First-principles data

Calculations on Cu5Ga3 (space group Cmcm) with r2SCAN meta-GGA yield a hyperbolic spectral bandwidth Δ(ħω) of 0.00 eV and a ⟨ε2^inter⟩ (800–2500 nm) of 36.